{"compound": "Sc2TiAl", "space_group": "Pbcm", "method": "r2SCAN", "unit-cell volume (16 atoms) [Å³]": 323.4}
{"compound": "GaCu3", "space_group": "Pm-3m", "method": "HSEsol", "cell volume V [Å³]": 48.36, "number of formula units Z": 1}
{"compound": "lead sulphide", "space_group": "Cmcm", "method": "r2SCAN+rVV10", "cell volume V [Å³]": 206.4, "number of atoms in the cell": 8}
{"compound": "MgNi6As3P", "space_group": "P-6m2", "method": "r2SCAN", "unit-cell volume (11 atoms) [Å³]": 141.7}
{"compound": "tetragonal LaOCl", "space_group": "P4/nmm", "method": "CHGNet 0.3.0+D3(BJ) (machine-learned potential)", "cell volume (6 atoms) [Å³]": 115.0, "volume per atom [Å³]": 19.17}
{"compound": "CaSn(CO3)2", "space_group": "P2_1", "method": "r2SCAN", "cell volume [Å³]": 252.4, "number of atoms in the cell": 20, "volume per atom [Å³]": 12.62}
{"compound": "Gd6NiSi2S14", "space_group": "P3", "method": "r2SCAN", "volume of the conventional unit cell [Å³]": 483.5, "number of formula units Z": 1}
{"compound": "zircon-type holmium vanadate", "method": "r2SCAN", "unit-cell volume [Å³]": 317.6, "number of atoms in the cell": 24}
{"compound": "MgTiCu4In2", "space_group": "P4/mmm", "method": "PBEsol", "volume of the unit cell [Å³]": 120.2, "number of formula units Z": 1, "volume per atom [Å³]": 15.02}
{"compound": "alpha-SnSe", "space_group": "Pnma", "method": "HSE06+D3", "unit cell volume (Z = 4) [Å³]": 201.7, "volume per atom [Å³]": 25.21}
{"compound": "PdZnAl", "space_group": "F-43m", "method": "MACE-MPA-0 (machine-learned potential)", "volume of the conventional unit cell [Å³]": 210.5, "number of formula units Z": 4, "volume per atom [Å³]": 17.54}
{"compound": "ordered Hf1.5Zr0.5TiNi", "space_group": "I4mm", "method": "r2SCAN", "unit cell volume [Å³]": 283.0, "number of atoms in the cell": 16}
{"compound": "lithium metatantalate", "space_group": "P4/mbm", "method": "SevenNet-l3i5 (machine-learned potential)", "volume of the conventional unit cell (10 atoms) [Å³]": 116.5, "volume per atom [Å³]": 11.65}
{"compound": "CdMg5Se6", "space_group": "P3m1", "method": "SevenNet-0 (machine-learned potential)", "unit cell volume (Z = 1) [Å³]": 330.0}
{"compound": "ordered Al0.5Ga0.5N", "space_group": "Pmc2_1", "method": "PBEsol", "cell volume V (8 atoms) [Å³]": 87.34}
{"compound": "manganese aluminium boride MAB phase", "space_group": "Cmmm", "method": "HSE06", "cell volume [Å³]": 87.92, "number of formula units Z": 2, "volume per atom [Å³]": 8.792}